{"formula": "Fr4ZnAs2", "sg": "No. 166", "xc": "r2SCAN+rVV10 shifted to the HSE06 gap", "n⊥c (λ = 589 nm)": 3.01, "nc(589 nm)": 3.25}
{"formula": "Mg14ZnNiO16", "sg": "No. 123", "case": "at 600 K", "xc": "r2SCAN+U", "phonon thermal conductivity [W/(m·K)]": 13, "isotopically pure κph [W/(m·K)]": 13, "lattice thermal conductivity κL for 100 nm grains [W/(m·K)]": 7.6, "lattice thermal diffusivity (D_lat) [mm²/s]": 3.2, "isochoric heat capacity Cv [MJ/(m³ K)]": 4.12, "anharmonic phonon linewidth as a percentage of phonon frequency (weighted by heat capacity)": 2.4}
{"formula": "alpha-Ta3Ge", "case": "Ge–Ta exchange defect, charge: 0", "xc": "r²SCAN", "antisite pair formation energy (nearby sites) [eV]": 2.92}
{"formula": "SnS", "sg": "No. 38", "xc": "r2SCAN+rVV10", "C11 [GPa]": 84.3, "C12 [GPa]": 9.2, "C13 [GPa]": 25.8, "C22 [GPa]": 53.0, "C23 [GPa]": 7.9, "C33 [GPa]": 32.3}
{"formula": "VMoP2", "sg": "No. 164", "xc": "r²SCAN", "bulk modulus B0 [GPa]": 204}
{"formula": "Sr3ScSb3", "sg": "No. 14", "xc": "r2SCAN+rVV10", "scandium 3d occupation number per atom": 1.8, "Sc 3d-band center vs. VBM (occupied states) [eV]": -1.12, "antimony 5s occupation number per atom": 1.7, "Sb 5s-band center vs. VBM (occupied states) [eV]": -7.99, "antimony 5p occupation number per atom": 4.7, "Sb 5p-band center vs. VBM (occupied states) [eV]": -1.08}
{"formula": "a-TiO2–Nb2O5–PbO (89 mol% TiO2, 4.7 mol% Nb2O5, 6.3 mol% PbO)", "xc": "r2SCAN+rVV10", "remark": "a learned potential made the glass", "density ρ [g cm⁻³]": 4.37}
{"formula": "Cd2PI", "sg": "No. 122", "xc": "r²SCAN", "r2SCAN-calculated ε_inf": 6.27}
{"formula": "ScNb2Mn3", "sg": "No. 123", "case": "at 2 GPa", "xc": "r²SCAN", "remark": "doubtful: the run may have ended in a false, metastable or unconverged electronic or spin state", "a-axis lattice constant [angstrom]": 3.092, "lattice constant c [angstrom]": 9.386, "density ρ [g cm⁻³]": 7.318, "mean NN distance [angstrom]": 2.623, "shortest Nb–X distance (X in the first shell) [angstrom]": 2.553, "d_max from Nb to its first coordination shell [angstrom]": 2.725}
{"formula": "CrZrTaO6", "sg": "No. 102", "xc": "r2SCAN+U", "volume dependence of the magnetic moment, ∂ln m/∂ln V": 0.22, "bulk modulus (K) [GPa]": 222}
{"formula": "BaNb2O6", "sg": "No. 12", "xc": "r²SCAN", "energy above the ground-state hull [meV/atom]": 37, "cohesive energy [eV/atom]": 6.63, "density ρ [g cm⁻³]": 4.93, "experimental value": "BaNb2O6 (orthorhombic): density = 5.44 g/cm³ (298 K)"}
{"formula": "InBr3", "sg": "No. 12", "xc": "r2SCAN+rVV10 shifted to the HSE06 gap", "refractive index at 589 nm for light polarized nearly perpendicular to the ab plane": 2.05, "index of refraction at 7° to the a-axis for a wavelength of 589 nm": 2.07, "index of refraction for b-polarized light (589 nm)": 2.07}